compound; space group; functional; remark; result
B12Ta5Tm; Pmmm; r2SCAN; -; "conventional cell volume (18 atoms) 169.2 Å³; volume per atom 9.400 Å³"
Cd2O6SbTm; R3; r2SCAN; -; unit cell volume (hexagonal axes, Z = 3) 386.4 Å³
Hg2STe; P4/mmm; PBE; doubtful; "unit cell volume 97.63 Å³; number of atoms in the cell 4"
CaYAlO4; I4mm; r2SCAN; -; unit cell volume (14 atoms) 156.2 Å³
As4B8N3Sb; P3m1; MACE-MPA-0 (machine-learned potential); -; conventional cell volume (Z = 1) 186.7 Å³
Al6ClFK4O24Si6Tl4; P23; r2SCAN; -; "cell volume V 797.2 Å³; number of formula units Z 1; volume per atom 17.33 Å³"
Ga7InS4Se4; Cm; PBE+D3; -; "unit-cell volume 782.7 Å³; number of atoms in the cell 32; volume per atom 24.46 Å³"
BCrMg2O5; Pbam; r²SCAN+U; -; unit cell volume (Z = 4) 335.9 Å³
S2SbSnY4; P2/m; PBEsol; -; "cell volume (8 atoms) 195.3 Å³; volume per atom 24.41 Å³"
CSiZr2; Pmmn; r2SCAN; -; "unit cell volume 130.2 Å³; number of atoms in the cell 8"
Cs2Rb2RhO4; C2/m; r2SCAN; -; volume of the unit cell (Z = 2) 413.3 Å³
elemental selenium; C2; r²SCAN+rVV10; -; "conventional cell volume (6 atoms) 161.1 Å³; volume per atom 26.85 Å³"
NbO6SbSr2; Pmm2; PBE; -; "cell volume V 168.8 Å³; number of formula units Z 1"
CuPdS2; Pmna; r2SCAN; -; unit cell volume (Z = 2) 146.8 Å³
NbPt; P4/mmm; vdW-DF3-opt2; -; "volume of the unit cell 32.12 Å³; number of formula units Z 1; volume per atom 16.06 Å³"
CdZnS2; I-42d; r2SCAN; -; "volume of the unit cell 356.3 Å³; number of atoms in the cell 16"